r2SCAN+rVV10 predicts that La5IrS4 [I4/mmm] has a bulk elastic modulus of 83 GPa. r²SCAN gives Sc5Pt2As [I4/mcm] a bulk resistivity times mean free path along the axis where the product is largest of 39.8 ×10⁻¹⁶ Ω m². r²SCAN predicts that YZn17Al [R3m] has a plasma energy of 4.60 eV, a root mean square (RMS) electron velocity on the Fermi surface of 7.73 ×10⁵ m/s, an electrical resistivity times electron MFP of 19.4 ×10⁻¹⁶ Ω m², a smallest principal plasma frequency of 4.55 eV, a Drude plasma energy (maximum over directions) of 4.70 eV and a resistivity × MFP along the best axis of 19.4 ×10⁻¹⁶ Ω m². r²SCAN predicts that Ca2Ag5 [Ibam] has a net magnetization of 0.00 μ_B/atom. rVV10 predicts that Kr [Fm-3m] (+2% biaxial strain in the (111) plane) has a hole effective mass (harmonic mean over directions) of 1.671 m_0, an elastic strain energy of 0.550 meV per atom and a half-trace of the in-plane stress tensor (compression negative) of 0.210 GPa. r2SCAN+rVV10 gives La5Sb4S [I4/m] a volume-normalized absorption cross section of a small nanosphere in water (400–700 nm) of 12 μm²/μm³ and a volume-normalized absorption cross section of a small nanosphere in water (700–1350 nm) of 3.5 μm²/μm³. GGA-PBEsol gives ZrNb5 [Cmmm] a bulk elastic modulus of 160 GPa. r²SCAN gives CaCu2F9 [P321] a bulk elastic modulus of 31 GPa. GGA-PBEsol gives MoGaO4 [Cmmm] a lowest zone-centre optic mode frequency (negative when imaginary) of 126.5 cm⁻¹. r2SCAN+U predicts that CaMnO2 [P2_1/m] has an electron effective mass of 0.40 m_0. HSE06+SOC predicts that CB electrons in RbAgF3 [I4/mcm] has a thermopower at room temperature for a doping level of 1e+18 cm⁻³ of -8 μV K⁻¹, a thermopower at room temperature for a doping level of 1e+19 cm⁻³ of -8 μV K⁻¹, a thermopower at room temperature for a doping level of 1e+20 cm⁻³ of -7 μV K⁻¹ and a thermopower at room temperature for a doping level of 1e+21 cm⁻³ of -2 μV K⁻¹. r²SCAN predicts that BeInAlSe4 [I-4] has an average ε∞ of 6.063, a direction-averaged n(0) of 2.462 and a signed birefringence (nε − nω) of -0.033. r²SCAN gives FeRh4Si2 [R-3m] a calculated density of 9.11 g/cm^3, a formation energy ΔEcp relative to the most competing phases of 0 meV per atom, a cohesive energy of the solid of 5.79 eV per atom and an electronic DOS g(EF) of 0.30 per eV per atom. r²SCAN gives RbKCdF4 [I4mm] an electron effective mass in the ab plane of 0.52 m_0 and a me* along c of 0.59 m_0. GGA-PBEsol predicts that Ga2Ti5N3 [R-3m] has a shear modulus μ of 123 GPa and a modulus of elasticity of 302 GPa. mBJ gives InAl2Sb3 [Imm2] a calculated band gap of 1.41 eV. SOGGA predicts that wurtz-stannite Ag2CdSiS4 (remark: doubtful: it includes the strain energy of another functional's geometry) has a heat of formation of -0.43 eV per atom. r²SCAN gives Hf3NiPdAuAl3 [P-6] an electronic DOS at the Fermi energy of 0.29 per eV per atom. GGA-PBEsol gives YInSbAsO8 [I-4m2] a lowest zone-centre optic mode frequency (negative when imaginary) of 50.94 cm⁻¹, an average ε∞ of 4.221, a direction-averaged n(0) of 2.054 and a signed birefringence (nε − nω) of 0.167. r2SCAN with HSE06 band edges gives the TiN–O-terminated diamond(111) interface (remark: this method failed its lab check) an electron barrier height of 3.52 eV and a hole barrier height of 1.78 eV. HSE06+SOC gives ordered ZnTe0.5Se0.5 [P3m1] a S (undoped, 600 K) of -457 μV K⁻¹ and a S (undoped, 900 K) of -336 μV K⁻¹. HSE06 gives cadmium thioaluminate [P-42m] a heat of formation of -1.10 eV per atom. r²SCAN gives ordered Hf0.25Zr0.75O2 [P1] an electron effective mass of 1.97 m_0. r2SCAN+rVV10 gives PrAuBi2 [P4/nmm] a bulk resistivity times mean free path along the axis where the product is largest of 32.8 ×10⁻¹⁶ Ω m². HSE06 with independent particles predicts that Zn2WO4 [Imm2] (wavelength: 248) has a HSE06 absorption coefficient at 248 nm of 20.89 per μm and an electronic dielectric constant ε∞ (HSE06, IPA) of 5.23. r²SCAN predicts that CuAuIn [Imma] has a R at λ = 450 nm of 64 %, a R at λ = 550 nm of 66 %, a R at λ = 633 nm of 69 % and a R at λ = 650 nm of 69 %. r²SCAN predicts that Ba2MnN3 [Cmce] has an electron effective mass mn* (density of states) of 2.3 m_0, a Nc at room temperature of 8.6e+19 cm⁻³, a CB1–CB2 separation within the CBM spin channel of 0.00 eV, a valence-band hole effective mass of 1.3 m_0, a DOS effective mass m*_DOS (holes) of 1.5 m_0 and an effective DOS Nv (T = 300 K) of 4.8e+19 cm⁻³. r2SCAN+rVV10 with HSE06 band edges gives fluorine on the sulfur site in tungsten sulfoselenide [P-3m1] a (+/0) level relative to the valence band maximum of 0.63 eV, a (+/0) level's depth below the conduction band minimum of 0.76 eV, a (0/-) level relative to the valence band maximum of 1.38 eV and a (0/-) level's depth below the conduction band minimum of 0.01 eV. r²SCAN gives LiMoTcN3 [P2_1/m] a heat of formation of -0.53 eV per atom. r²SCAN gives SrCa2YS4 [P2/m] an unscreened free-carrier plasma energy ħω_p of 3.44 eV, a minimum unscreened ħω_p over polarizations of 3.24 eV, a lowest plasmon energy ħω_pl of 1.63 eV, a transparency bandwidth above the plasmon resonance of 2.37 eV, a fraction of incident sunlight absorbed by an opaque specimen of 67 % and a visible transmittance T_vis at a film thickness of 10 nm of 94 %. r²SCAN predicts that RbVO2(IO3)2 [P-1] (at 300 K) has a 50% thermal conductivity accumulation frequency at 100 nm grain size of 40 cm⁻¹ and a 90% thermal conductivity accumulation frequency at 100 nm grain size of 345 cm⁻¹. r2SCAN+U gives MgCo4(P2O7)4 [P1] an energy above the convex hull of 113 meV per atom and a calculated density of 3.18 g/cm^3.